DFT results

We ran HSE06 on zinc-blende lanthanum nitride and found that its volume of the unit cell is 174.9 Å³ and its number of formula units Z is 4.
When marcasite iron ditelluride is calculated with rev-vdW-DF2, the volume of the unit cell is 126.5 Å³, the number of atoms in the cell is 6 and the volume per atom is 21.08 Å³.
We ran r2SCAN+SOC on W2IrRu [P4/mmm] and found that its volume of the unit cell is 59.24 Å³ and its number of atoms in the cell is 4.
We ran HSE06+D3 on Zr4N4BrClI2 [Aem2] and found that its volume of the unit cell is 1125 Å³, its number of formula units Z is 4 and its volume per atom is 23.44 Å³.
When 1T-zirconium diselenide [P-3m1] is calculated with r2SCAN+rVV10, the volume of the unit cell (Z = 1) is 76.86 Å³.
When silicon nitride imide [Cmc21] is calculated with HSE06, the volume of the unit cell is 240.7 Å³ and the number of atoms in the cell is 24.
We ran r²SCAN on BaCaB4O8 [C2] and found that its volume of the unit cell is 349.4 Å³ and its number of formula units Z is 2.
When VNBr2 [Pmmn] is calculated with r2SCAN+rVV10, the volume of the unit cell is 427.0 Å³, the number of formula units Z is 4 and the volume per atom is 26.69 Å³.
When monazite-type lanthanum arsenate is calculated with r2SCAN+rVV10, the volume of the unit cell (24 atoms) is 329.3 Å³.
When PbSe [I4/mmm] is calculated with r2SCAN+rVV10, the volume of the unit cell is 115.8 Å³, the number of atoms in the cell is 4 and the volume per atom is 28.96 Å³.
When NaNbO2 [P63/mmc] is calculated with r²SCAN, the volume of the unit cell (Z = 2) is 87.12 Å³ and the volume per atom is 10.89 Å³.
When Ga3AsSb2 [P3m1] is calculated with CHGNet 0.3.0 (machine-learned potential), the volume of the unit cell is 166.0 Å³, the number of formula units Z is 1 and the volume per atom is 27.67 Å³.